At the DFT (r2SCAN) level, interstitial S in Ni4B3 (space group Pnma) (remark: with one B atom pushed out of its site, with the framework broken) shows a single-atom sulfur binding energy in the host of -3.79 eV.